When C₄H₁₅NO₁₂Si₅ (P2₁, No. 4) is calculated with r2SCAN+rVV10, the energy above the convex hull is 57 meV per atom, the atomization energy per atom is 4.95 eV atom⁻¹ and the ρ is 1.96 g/cc.

We ran r2SCAN+rVV10 on C₁₆H₂₈Mg₃N₂O₂₄ (P1̄, No. 2) and found that its energy above the convex hull is 93 meV per atom, its atomization energy per atom is 4.76 eV atom⁻¹ and its ρ is 1.84 g/cc.

We ran DFT-r2SCAN on AlFeS₇Tb₃ (P6₃, No. 173) (remark: 4f levels left out) and found that its energy above the convex hull is 13 meV per atom, its ρ is 5.27 g/cc and its M_tot (excl. 4f) is 0.00 μB per formula unit.

We ran r2SCAN+rVV10 on I₆InLi₂Sb (R3̄, No. 148) and found that its energy above the convex hull is 72 meV per atom, its atomization energy per atom is 2.51 eV atom⁻¹, its ρ is 4.46 g/cc and its formation energy per atom including spin-orbit coupling is -0.753 eV atom⁻¹.